crystal, space group, functional, mean spins within spheres (Cr) [μB]
orthorhombic IrNiCr, Imm2, DFT-r2SCAN, 2.22